Simulation summary

With r2SCAN, we obtain for MgTi5Pd6 in Immm a nearest neighbours (Ti–Pd) of 2.66 Å and a nearest neighbours (Mg–Pd) of 2.68 Å. With r²SCAN+U, we obtain for Na2PuBr6 in Pnnm a nearest neighbours (Pu–Br) of 2.77 Å and a nearest neighbours (Na–Br) of 2.94 Å. Calculations on Cs3RbK4I8 in R-3m with r²SCAN+rVV10 yield a nearest neighbours (K–I) of 3.52 Å, a nearest neighbours (Rb–I) of 3.71 Å and a nearest neighbours (Cs–I) of 3.78 Å. With r2SCAN, we obtain for SrPdAgGa2 in P4/nmm a nearest neighbours (Pd–Ga) of 2.51 Å, a nearest neighbours (Ag–Ga) of 2.66 Å and a nearest neighbours (Sr–Ag) of 3.36 Å. With r2SCAN, we obtain for IrGe2 in Pnnm a nearest neighbours (Ir–Ge) of 2.49 Å. With r2SCAN, we obtain for Ni2Al in Pnma a nearest neighbours (Ni–Al) of 2.41 Å. With r²SCAN+U+rVV10, we obtain for K3Cu2Cl6 in Immm a nearest neighbours (Cu–Cl) of 2.37 Å and a nearest neighbours (K–Cl) of 3.09 Å. With r2SCAN, we obtain for BaMgPd in P4/nmm a nearest neighbours (Mg–Pd) of 2.76 Å and a nearest neighbours (Ba–Pd) of 3.38 Å.